Computed values

When K$_2$Nd$_2$Sb$_2$O in #139 is calculated with DFT-r2SCAN, the volume is 32 Å³/atom. When a neutral tin vacancy ($\mathrm{V_{Sn}}$) in L21 Pd$_2$HfSn (tin chemical potential at its upper limit) is calculated with DFT-r2SCAN, the formation enthalpy is 2.0 eV. When bismuth tellurium chloride in #186 is calculated with r2SCAN + spin-orbit coupling (remark: The undoped crystal's own electrons and holes change the coefficient by 10 μV/K or more up to 10¹⁸ per cm³ at 600 K and up to 10¹⁹ at 900 K, and the second set's often at heavier doping and lower temperature too. Those values, of which some even have their sign reversed, hang on the gap, and on giving electrons and holes the same relaxation time. r2SCAN usually makes a gap too narrow. HSE06 gives these bands a gap of 0.78 eV), the undoped electrical conductivity over relaxation time along the a axis at room temperature is 1.2e-05 ×10¹⁸ per Ω m s, the undoped electrical conductivity over relaxation time along the a axis at 600 K is 0.011 ×10¹⁸ per Ω m s, the undoped electrical conductivity over relaxation time along the a axis at 900 K is 0.14 ×10¹⁸ per Ω m s, the undoped electrical conductivity over relaxation time along the c axis at room temperature is 4.4e-06 ×10¹⁸ per Ω m s, the undoped electrical conductivity over relaxation time along the c axis at 600 K is 0.0034 ×10¹⁸ per Ω m s and the undoped electrical conductivity over relaxation time along the c axis at 900 K is 0.037 ×10¹⁸ per Ω m s. When CeUZn2Sb2O2 in P4mm is calculated with DFT-r2SCAN, the U 5f orbital occupancy per atom is 3.1, the normalized first moment of the occupied U 5f projected density of states about E$_F$ is -0.69 eV, the Zn 3d orbital occupancy per atom is 10, the normalized first moment of the occupied Zn 3d projected density of states about E$_F$ is -8.41 eV, the Sb 5s orbital occupancy per atom is 1.7 and the normalized first moment of the occupied Sb 5s projected density of states about E$_F$ is -10.20 eV. We ran DFT-r2SCAN on Y$_3$Co$_7$Ga$_2$ in #166 (remark: metallic, and in good metals electrons carry most of the heat) and found that its bulk modulus divided by modulus of rigidity is 2.37, its longitudinal sound velocity is 4.99 km/s, its shear sound velocity is 2.59 km/s, its mean acoustic wave velocity is 2.90 km/s, its T$_{Debye}$ is 349 K and its minimum phonon thermal conductivity is 0.92 W m-1 K-1. We ran DFT-r2SCAN on Pb$_2$Cu$_3$B$_4$O$_{11}$ in #13 and found that its calculated band gap is 1.7 eV. We ran PET-OMAD-S (machine-learned potential) on InGaPAs in P3m1 (-0.8% biaxial strain in the (10-10) plane) and found that its min. optical phonon freq. at Γ (imag. as negative) is 31.75 cm⁻¹. We ran DFT-r2SCAN on IrNi (1 0 0) in #141 (5.4 Å thick film) and found that its calculated band gap is 0.0 eV.